Simulation summary

| compound | space group | theory | result |
|---|---|---|---|
| FeMn3 | I4/mmm | r²SCAN | energy above hull (E_hull) 57 meV per atom; cohesive energy (E_coh) 3.53 eV per atom; density of states at the Fermi level 0.50 per eV per atom; unrenormalized Sommerfeld coefficient γ0 4.72 mJ/(mol K²); D_calc 6.86 g cm⁻³ |
| WRuPd | Cmcm | r²SCAN | energy above hull (E_hull) 64 meV per atom; cohesive energy (E_coh) 6.12 eV per atom; density of states at the Fermi level 0.74 per eV per atom; unrenormalized Sommerfeld coefficient γ0 5.22 mJ/(mol K²); D_calc 14.78 g cm⁻³; formation energy E_f calculated with spin–orbit coupling (SOC) 0.009 eV per atom |
| Au2Pd6Ni | Fmmm | r²SCAN | energy above hull (E_hull) 33 meV per atom; cohesive energy (E_coh) 4.04 eV per atom; density of states at the Fermi level 0.82 per eV per atom; unrenormalized Sommerfeld coefficient γ0 17.37 mJ/(mol K²); D_calc 13.28 g cm⁻³; formation energy E_f calculated with spin–orbit coupling (SOC) -0.033 eV per atom |
| Al8Hf3Y | R3m | r²SCAN | energy above hull (E_hull) 30 meV per atom; cohesive energy (E_coh) 4.83 eV per atom; density of states at the Fermi level 0.36 per eV per atom; unrenormalized Sommerfeld coefficient γ0 10.2 mJ/(mol K²); D_calc 6.52 g cm⁻³; formation energy E_f calculated with spin–orbit coupling (SOC) -0.499 eV per atom |
| Ni2EuSi2N | I4/mmm | r²SCAN | energy above hull (E_hull) 6 meV per atom; cohesive energy (E_coh) 5.16 eV per atom; density of states at the Fermi level 0.36 per eV per atom; unrenormalized Sommerfeld coefficient γ0 5.16 mJ/(mol K²); D_calc 6.70 g cm⁻³ |
| CaSc2Pd4Zn | R-3m | r²SCAN | energy above hull (E_hull) 90 meV per atom; cohesive energy (E_coh) 4.24 eV per atom; density of states at the Fermi level 0.51 per eV per atom; unrenormalized Sommerfeld coefficient γ0 9.68 mJ/(mol K²); D_calc 7.18 g cm⁻³ |
| CuPdPt2O6 | Cmmm | r²SCAN | energy above hull (E_hull) 4 meV per atom; cohesive energy (E_coh) 4.30 eV per atom; density of states at the Fermi level 0.19 per eV per atom; unrenormalized Sommerfeld coefficient γ0 4.4 mJ/(mol K²); D_calc 9.81 g cm⁻³; formation energy E_f calculated with spin–orbit coupling (SOC) -0.670 eV per atom |
| IrRuFe | Imm2 | r²SCAN | energy above hull (E_hull) 142 meV per atom; cohesive energy (E_coh) 6.02 eV per atom; density of states at the Fermi level 0.97 per eV per atom; unrenormalized Sommerfeld coefficient γ0 6.87 mJ/(mol K²); D_calc 14.54 g cm⁻³; formation energy E_f calculated with spin–orbit coupling (SOC) 0.002 eV per atom |